compound & symmetry & system & theory & remark & result \\
\hline
monoclinic Cu$_2$SSiTe$_3$Zn & No. 8 & holes & r²SCAN + spin-orbit coupling & The undoped crystal's own electrons and holes change the coefficient by 10 μV/K or more up to 10¹⁸ per cm³ at 600 K and up to 10¹⁹ at 900 K, and the second set's often at heavier doping and lower temperature too. Those values, of which some even have their sign reversed, hang on the gap, and on giving electrons and holes the same relaxation time. r2SCAN usually makes a gap too narrow. HSE06 gives these bands a gap of 1.02 eV & Seebeck coefficient α for a doping density of 1e+18/cm³ at 600 K 484 uV/K; Seebeck coefficient α for a doping density of 1e+19/cm³ at 600 K 359 uV/K; Seebeck coefficient α for a doping density of 1e+20/cm³ at 600 K 200 uV/K; Seebeck coefficient α for a doping density of 1e+21/cm³ at 600 K 105 uV/K \\
monoclinic BSe$_3$Tl & No. 9 & free carriers (electrons) & r²SCAN + spin-orbit coupling & The undoped crystal's own electrons and holes change the coefficient by 10 μV/K or more up to 10¹⁸ per cm³ at 900 K, and the second set's often at heavier doping and lower temperature too. Those values hang on the gap, and on giving electrons and holes the same relaxation time. r2SCAN usually makes a gap too narrow. HSE06 gives these bands a gap of 1.56 eV & Seebeck coefficient α for a doping density of 1e+18/cm³ at 600 K -540 uV/K; Seebeck coefficient α for a doping density of 1e+19/cm³ at 600 K -345 uV/K; Seebeck coefficient α for a doping density of 1e+20/cm³ at 600 K -169 uV/K; Seebeck coefficient α for a doping density of 1e+21/cm³ at 600 K -61 uV/K \\
Mg9Si5 & P63/m & electrons & HSE06 + spin-orbit coupling & - & Seebeck coefficient α for a doping density of 1e+18/cm³ at 600 K -84 uV/K; Seebeck coefficient α for a doping density of 1e+19/cm³ at 600 K -236 uV/K; Seebeck coefficient α for a doping density of 1e+20/cm³ at 600 K -180 uV/K; Seebeck coefficient α for a doping density of 1e+21/cm³ at 600 K -58 uV/K \\
trigonal Au$_3$RbSe$_2$ & No. 164 & holes & r²SCAN + spin-orbit coupling & - & Seebeck coefficient α for a doping density of 1e+18/cm³ at 600 K 555 uV/K; Seebeck coefficient α for a doping density of 1e+19/cm³ at 600 K 360 uV/K; Seebeck coefficient α for a doping density of 1e+20/cm³ at 600 K 186 uV/K; Seebeck coefficient α for a doping density of 1e+21/cm³ at 600 K 66 uV/K \\
triclinic BaGa$_2$S$_6$Si & No. 1 & free carriers (electrons) & r²SCAN + spin-orbit coupling & - & Seebeck coefficient α for a doping density of 1e+18/cm³ at 600 K -520 uV/K; Seebeck coefficient α for a doping density of 1e+19/cm³ at 600 K -325 uV/K; Seebeck coefficient α for a doping density of 1e+20/cm³ at 600 K -157 uV/K; Seebeck coefficient α for a doping density of 1e+21/cm³ at 600 K -79 uV/K \\
tetragonal Ca$_2$Ga$_2$H$_2$O$_8$Si & No. 121 & free carriers (electrons) & r²SCAN + spin-orbit coupling & - & Seebeck coefficient α for a doping density of 1e+18/cm³ at 600 K -484 uV/K; Seebeck coefficient α for a doping density of 1e+19/cm³ at 600 K -289 uV/K; Seebeck coefficient α for a doping density of 1e+20/cm³ at 600 K -118 uV/K \\
tetragonal Ba$_5$Bi$_2$O$_2$ & No. 123 & holes & HSE06 + spin-orbit coupling & - & Seebeck coefficient α for a doping density of 1e+18/cm³ at 600 K 93 uV/K; Seebeck coefficient α for a doping density of 1e+19/cm³ at 600 K 189 uV/K; Seebeck coefficient α for a doping density of 1e+20/cm³ at 600 K 94 uV/K \\
KAs4O6(N3) & P6/mmm & electrons & HSE06 + spin-orbit coupling & - & Seebeck coefficient α for a doping density of 1e+18/cm³ at 600 K -504 uV/K; Seebeck coefficient α for a doping density of 1e+19/cm³ at 600 K -310 uV/K; Seebeck coefficient α for a doping density of 1e+20/cm³ at 600 K -148 uV/K; Seebeck coefficient α for a doping density of 1e+21/cm³ at 600 K -92 uV/K \\
rhombohedral Sb$_2$SeTe$_2$ & No. 160 & free carriers (electrons) & r²SCAN + spin-orbit coupling & The undoped crystal's own electrons and holes change the coefficient by 10 μV/K or more up to 10¹⁸ per cm³ at 300 K, up to 10¹⁹ at 600 K and up to 10²⁰ at 900 K, and the second set's often at heavier doping and lower temperature too. Those values, of which some even have their sign reversed, hang on the gap, and on giving electrons and holes the same relaxation time. r2SCAN usually makes a gap too narrow. HSE06 gives these bands a gap of 0.28 eV & Seebeck coefficient α for a doping density of 1e+19/cm³ at 600 K -212 uV/K; Seebeck coefficient α for a doping density of 1e+20/cm³ at 600 K -148 uV/K; Seebeck coefficient α for a doping density of 1e+21/cm³ at 600 K -87 uV/K \\
orthorhombic C$_2$ErW & No. 62 & free carriers (electrons) & r²SCAN + spin-orbit coupling & The undoped crystal's own electrons and holes change the coefficient by 10 μV/K or more up to 10²¹ per cm³ at 300 K, up to 10²¹ at 600 K and up to 10²¹ at 900 K, and the second set's often at heavier doping and lower temperature too. Those values hang on the overlap, and on giving electrons and holes the same relaxation time. r2SCAN can close a real gap & Seebeck coefficient α for a doping density of 1e+18/cm³ at 600 K -3 uV/K; Seebeck coefficient α for a doping density of 1e+19/cm³ at 600 K -3 uV/K; Seebeck coefficient α for a doping density of 1e+20/cm³ at 600 K -3 uV/K; Seebeck coefficient α for a doping density of 1e+21/cm³ at 600 K -1 uV/K \\
PtSnSe & Pca21 & electrons & r²SCAN + spin-orbit coupling & The undoped crystal's own electrons and holes change the coefficient by 10 μV/K or more up to 10¹⁸ per cm³ at 600 K and up to 10¹⁹ at 900 K, and the second set's often at heavier doping and lower temperature too. Those values hang on the gap, and on giving electrons and holes the same relaxation time. r2SCAN usually makes a gap too narrow. HSE06 gives these bands a gap of 0.67 eV & Seebeck coefficient α for a doping density of 1e+18/cm³ at 600 K -344 uV/K; Seebeck coefficient α for a doping density of 1e+19/cm³ at 600 K -315 uV/K; Seebeck coefficient α for a doping density of 1e+20/cm³ at 600 K -163 uV/K; Seebeck coefficient α for a doping density of 1e+21/cm³ at 600 K -70 uV/K \\
hexagonal MoN$_2$ & No. 187 & holes & r²SCAN + spin-orbit coupling & The undoped crystal's own electrons and holes change the coefficient by 10 μV/K or more up to 10¹⁸ per cm³ at 900 K, and the second set's often at heavier doping and lower temperature too. Those values hang on the gap, and on giving electrons and holes the same relaxation time. r2SCAN usually makes a gap too narrow. HSE06 gives these bands a gap of 1.17 eV & Seebeck coefficient α for a doping density of 1e+18/cm³ at 600 K 508 uV/K; Seebeck coefficient α for a doping density of 1e+19/cm³ at 600 K 315 uV/K; Seebeck coefficient α for a doping density of 1e+20/cm³ at 600 K 155 uV/K; Seebeck coefficient α for a doping density of 1e+21/cm³ at 600 K 70 uV/K \\
orthorhombic Ag$_2$Cl$_4$Pd & No. 64 & holes & HSE06 + spin-orbit coupling & - & Seebeck coefficient α for a doping density of 1e+18/cm³ at 600 K 686 uV/K; Seebeck coefficient α for a doping density of 1e+19/cm³ at 600 K 489 uV/K; Seebeck coefficient α for a doping density of 1e+20/cm³ at 600 K 298 uV/K; Seebeck coefficient α for a doping density of 1e+21/cm³ at 600 K 134 uV/K \\
orthorhombic BaNb$_2$O$_6$ & No. 20 & holes & r²SCAN + spin-orbit coupling & The holes are so heavy that they may hop rather than move in bands, which the calculation assumes & Seebeck coefficient α for a doping density of 1e+18/cm³ at 600 K 784 uV/K; Seebeck coefficient α for a doping density of 1e+19/cm³ at 600 K 586 uV/K; Seebeck coefficient α for a doping density of 1e+20/cm³ at 600 K 388 uV/K; Seebeck coefficient α for a doping density of 1e+21/cm³ at 600 K 191 uV/K \\
monoclinic Cl$_3$GeRb & No. 11 & holes & r²SCAN + spin-orbit coupling & - & Seebeck coefficient α for a doping density of 1e+18/cm³ at 600 K 762 uV/K; Seebeck coefficient α for a doping density of 1e+19/cm³ at 600 K 564 uV/K; Seebeck coefficient α for a doping density of 1e+20/cm³ at 600 K 366 uV/K; Seebeck coefficient α for a doping density of 1e+21/cm³ at 600 K 168 uV/K \\
orthorhombic CaSnSr & No. 62 & free carriers (electrons) & r²SCAN + spin-orbit coupling & The undoped crystal's own electrons and holes change the coefficient by 10 μV/K or more up to 10¹⁸ per cm³ at 600 K and up to 10¹⁹ at 900 K, and the second set's often at heavier doping and lower temperature too. Those values hang on the gap, and on giving electrons and holes the same relaxation time. r2SCAN usually makes a gap too narrow. HSE06 gives these bands a gap of 0.64 eV & Seebeck coefficient α for a doping density of 1e+18/cm³ at 600 K -468 uV/K; Seebeck coefficient α for a doping density of 1e+19/cm³ at 600 K -297 uV/K; Seebeck coefficient α for a doping density of 1e+20/cm³ at 600 K -158 uV/K; Seebeck coefficient α for a doping density of 1e+21/cm³ at 600 K -81 uV/K \\
kesterite-type Cu$_2$MgSe$_4$Sn & - & free carriers (electrons) & r²SCAN + spin-orbit coupling & The undoped crystal's own electrons and holes change the coefficient by 10 μV/K or more up to 10¹⁸ per cm³ at 600 K and up to 10¹⁹ at 900 K, and the second set's often at heavier doping and lower temperature too. Those values hang on the gap, and on giving electrons and holes the same relaxation time. r2SCAN usually makes a gap too narrow. HSE06 gives these bands a gap of 0.93 eV & Seebeck coefficient α for a doping density of 1e+18/cm³ at 600 K -183 uV/K; Seebeck coefficient α for a doping density of 1e+19/cm³ at 600 K -153 uV/K; Seebeck coefficient α for a doping density of 1e+20/cm³ at 600 K -112 uV/K \\
cubic H$_6$Mg$_2$Os & No. 225 & holes & HSE06 + spin-orbit coupling & The holes are so heavy that they may hop rather than move in bands, which the calculation assumes & Seebeck coefficient α for a doping density of 1e+18/cm³ at 600 K 868 uV/K; Seebeck coefficient α for a doping density of 1e+19/cm³ at 600 K 670 uV/K; Seebeck coefficient α for a doping density of 1e+20/cm³ at 600 K 472 uV/K; Seebeck coefficient α for a doping density of 1e+21/cm³ at 600 K 274 uV/K \\
melilite-type Ba$_2$Ge$_2$MgO$_7$ & - & holes & r²SCAN + spin-orbit coupling & The holes are so heavy that they may hop rather than move in bands, which the calculation assumes & Seebeck coefficient α for a doping density of 1e+18/cm³ at 600 K 842 uV/K; Seebeck coefficient α for a doping density of 1e+19/cm³ at 600 K 643 uV/K; Seebeck coefficient α for a doping density of 1e+20/cm³ at 600 K 445 uV/K; Seebeck coefficient α for a doping density of 1e+21/cm³ at 600 K 246 uV/K \\
marcasite-type FeP$_2$ & No. 58 & free carriers (electrons) & r²SCAN + spin-orbit coupling & The undoped crystal's own electrons and holes change the coefficient by 10 μV/K or more up to 10¹⁸ per cm³ at 600 K and up to 10²⁰ at 900 K, and the second set's often at heavier doping and lower temperature too. Those values hang on the gap, and on giving electrons and holes the same relaxation time. r2SCAN usually makes a gap too narrow. HSE06 gives these bands a gap of 1.54 eV & Seebeck coefficient α for a doping density of 1e+18/cm³ at 600 K -443 uV/K; Seebeck coefficient α for a doping density of 1e+19/cm³ at 600 K -485 uV/K; Seebeck coefficient α for a doping density of 1e+20/cm³ at 600 K -296 uV/K; Seebeck coefficient α for a doping density of 1e+21/cm³ at 600 K -128 uV/K \\
orthorhombic Ba(OH)$_2$·H$_2$O & No. 26 & holes & r²SCAN + spin-orbit coupling & - & Seebeck coefficient α for a doping density of 1e+18/cm³ at 600 K 840 uV/K; Seebeck coefficient α for a doping density of 1e+19/cm³ at 600 K 642 uV/K; Seebeck coefficient α for a doping density of 1e+20/cm³ at 600 K 444 uV/K; Seebeck coefficient α for a doping density of 1e+21/cm³ at 600 K 251 uV/K \\
orthorhombic BiO$_7$Sn$_2$Y & No. 74 & holes & HSE06 + spin-orbit coupling & - & Seebeck coefficient α for a doping density of 1e+18/cm³ at 600 K 634 uV/K; Seebeck coefficient α for a doping density of 1e+19/cm³ at 600 K 437 uV/K; Seebeck coefficient α for a doping density of 1e+20/cm³ at 600 K 246 uV/K; Seebeck coefficient α for a doping density of 1e+21/cm³ at 600 K 107 uV/K \\
cubic O$_3$W & No. 204 & holes & HSE06 + spin-orbit coupling & - & Seebeck coefficient α for a doping density of 1e+18/cm³ at 600 K 874 uV/K; Seebeck coefficient α for a doping density of 1e+19/cm³ at 600 K 676 uV/K; Seebeck coefficient α for a doping density of 1e+20/cm³ at 600 K 478 uV/K; Seebeck coefficient α for a doping density of 1e+21/cm³ at 600 K 278 uV/K \\
monoclinic Ag$_2$In$_2$S$_3$Se & No. 5 & free carriers (electrons) & r²SCAN + spin-orbit coupling & The undoped crystal's own electrons and holes change the coefficient by 10 μV/K or more up to 10¹⁸ per cm³ at 900 K, and the second set's often at heavier doping and lower temperature too. Those values hang on the gap, and on giving electrons and holes the same relaxation time. r2SCAN usually makes a gap too narrow. HSE06 gives these bands a gap of 1.36 eV & Seebeck coefficient α for a doping density of 1e+18/cm³ at 600 K -322 uV/K; Seebeck coefficient α for a doping density of 1e+19/cm³ at 600 K -147 uV/K; Seebeck coefficient α for a doping density of 1e+20/cm³ at 600 K -49 uV/K \\